DFT results

crystal, symmetry, method, result
Cs2HgB9Se9, No. 2, DFT-r2SCAN, elastic constant (C11) 15.1 GPa; elastic constant (C12) 9.0 GPa; elastic constant (C13) 11.6 GPa; elastic constant (C22) 16.6 GPa; elastic constant (C23) 13.5 GPa; elastic constant (C33) 30.6 GPa
NaHSO4·H2O, Cc, DFT-r2SCAN, elastic constant (C44) 15.2 GPa; elastic constant (C55) 14.8 GPa; elastic constant (C66) 12.8 GPa; elastic constant (C15) 8.2 GPa; elastic constant (C25) -5.0 GPa; elastic constant (C35) -6.5 GPa
LiGaSeS, No. 9, DFT-r2SCAN, elastic constant (C44) 34.2 GPa; elastic constant (C55) 33.9 GPa; elastic constant (C66) 18.1 GPa; elastic constant (C15) -0.5 GPa; elastic constant (C25) -0.7 GPa; elastic constant (C35) -1.4 GPa
KYP4O12, P21, DFT-r2SCAN, elastic constant (C46) -3.9 GPa
V2P (divanadium phosphide), No. 189, DFT-r2SCAN, elastic constant (C11) 372 GPa; elastic constant (C12) 185 GPa; elastic constant (C13) 140 GPa; elastic constant (C33) 328 GPa; elastic constant (C44) 125 GPa
Y2Au4Zn5, No. 69, DFT-r2SCAN, elastic constant (C44) 28.2 GPa; elastic constant (C55) 55.5 GPa; elastic constant (C66) 45.3 GPa
ordered Cd0.25Zn0.75Te, No. 215, r2SCAN+rVV10, elastic constant (C11) 67.3 GPa; elastic constant (C12) 40.4 GPa; elastic constant (C44) 28.4 GPa
MnPd4Pt, No. 10, DFT-r2SCAN, elastic constant (C44) 55.8 GPa; elastic constant (C55) 50.2 GPa; elastic constant (C66) 68.6 GPa; elastic constant (C15) -22.2 GPa; elastic constant (C25) 20.5 GPa; elastic constant (C35) -5.1 GPa
Ba8NiAu3, No. 21, DFT-r2SCAN, elastic constant (C11) 23.5 GPa; elastic constant (C12) 7.8 GPa; elastic constant (C13) 11.6 GPa; elastic constant (C22) 19.5 GPa; elastic constant (C23) 8.2 GPa; elastic constant (C33) 30.0 GPa
RhPSe, No. 14, DFT-r2SCAN, elastic constant (C46) -20.7 GPa
GaRhO3, No. 148, DFT-r2SCAN, elastic constant (C15) 44.5 GPa
Mg2NiRuGe2, Ibam, DFT-r2SCAN, elastic constant (C44) 32.8 GPa; elastic constant (C55) 64.4 GPa; elastic constant (C66) 34.2 GPa
Li4SiO4, Cmcm, DFT-r2SCAN, elastic constant (C44) 65.3 GPa; elastic constant (C55) 55.9 GPa; elastic constant (C66) 52.4 GPa
Cu2InSeS2, No. 9, DFT-r2SCAN, elastic constant (C46) -8.6 GPa
Ba2FeSbSe5, No. 62, r2SCAN+rVV10, elastic constant (C11) 63.9 GPa; elastic constant (C12) 16.2 GPa; elastic constant (C13) 15.5 GPa; elastic constant (C22) 56.3 GPa; elastic constant (C23) 27.8 GPa; elastic constant (C33) 41.6 GPa
TaPt2Cu2, No. 12, DFT-r2SCAN, elastic constant (C46) 2.2 GPa
TiPd6Te, P4/mmm, DFT-r2SCAN, elastic constant (C11) 216 GPa; elastic constant (C12) 143 GPa; elastic constant (C13) 123 GPa; elastic constant (C33) 203 GPa; elastic constant (C44) 37.8 GPa; elastic constant (C66) 81.2 GPa
AuGaTe2, No. 122, r2SCAN+rVV10, elastic constant (C11) 75.3 GPa; elastic constant (C12) 48.5 GPa; elastic constant (C13) 48.3 GPa; elastic constant (C33) 71.4 GPa; elastic constant (C44) 28.2 GPa; elastic constant (C66) 30.8 GPa
V2Co3Ir3, Pmmm, DFT-r2SCAN, elastic constant (C11) 394 GPa; elastic constant (C12) 160 GPa; elastic constant (C13) 171 GPa; elastic constant (C22) 415 GPa; elastic constant (C23) 180 GPa; elastic constant (C33) 370 GPa
LaZrSb2, No. 166, r2SCAN+rVV10, elastic constant (C11) 126 GPa; elastic constant (C12) 39.9 GPa; elastic constant (C13) 61.8 GPa; elastic constant (C33) 112 GPa; elastic constant (C44) 64.7 GPa; elastic constant (C14) 30.0 GPa
Na2MgGeO4, No. 7, DFT-r2SCAN, elastic constant (C46) -0.2 GPa
Mg2ScNb3N6, No. 12, DFT-r2SCAN, elastic constant (C44) 116 GPa; elastic constant (C55) 142 GPa; elastic constant (C66) 168 GPa; elastic constant (C15) -34.9 GPa; elastic constant (C25) 29.9 GPa; elastic constant (C35) -2.5 GPa
Ca2Bi2O5, No. 2, DFT-r2SCAN, elastic constant (C44) 33.2 GPa; elastic constant (C55) 32.5 GPa; elastic constant (C66) 20.3 GPa; elastic constant (C14) -4.5 GPa; elastic constant (C15) 0.5 GPa; elastic constant (C16) 5.9 GPa
Mn8Ga4CN3, P-3m1, DFT-r2SCAN, elastic constant (C11) 171 GPa; elastic constant (C12) 57.8 GPa; elastic constant (C13) 43.0 GPa; elastic constant (C33) 211 GPa; elastic constant (C44) 82.6 GPa; elastic constant (C14) 0.1 GPa
Pd6Zn2Si, No. 189, DFT-r2SCAN, elastic constant (C11) 209 GPa; elastic constant (C12) 169 GPa; elastic constant (C13) 146 GPa; elastic constant (C33) 164 GPa; elastic constant (C44) 64.0 GPa
kieserite-type CoSeO4·H2O, -, r2SCAN+U, elastic constant (C44) 22.9 GPa; elastic constant (C55) 36.2 GPa; elastic constant (C66) 18.8 GPa; elastic constant (C15) -23.7 GPa; elastic constant (C25) -7.2 GPa; elastic constant (C35) -9.6 GPa
Sn3(P2O7)2, No. 2, r2SCAN+rVV10, elastic constant (C44) 19.9 GPa; elastic constant (C55) 30.1 GPa; elastic constant (C66) 42.2 GPa; elastic constant (C14) 4.2 GPa; elastic constant (C15) 5.9 GPa; elastic constant (C16) -1.5 GPa
Ti2GaAl2, No. 83, DFT-r2SCAN, elastic constant (C16) -3.8 GPa
CaAlH5 (calcium aluminum pentahydride), No. 14, DFT-r2SCAN, elastic constant (C46) -5.3 GPa
MgW2O6, Pmn21, r2SCAN+U and HSE06, elastic constant (C44) 121 GPa; elastic constant (C55) 58.4 GPa; elastic constant (C66) 63.1 GPa
LaCuAu4Ga2, No. 166, DFT-r2SCAN, elastic constant (C11) 164 GPa; elastic constant (C12) 92.2 GPa; elastic constant (C13) 77.0 GPa; elastic constant (C33) 130 GPa; elastic constant (C44) 22.2 GPa; elastic constant (C14) -11.9 GPa
U2(C2O4)F6·2H2O, No. 15, r2SCAN+U, elastic constant (C11) 120 GPa; elastic constant (C12) 42.4 GPa; elastic constant (C13) 38.3 GPa; elastic constant (C22) 63.7 GPa; elastic constant (C23) 47.7 GPa; elastic constant (C33) 140 GPa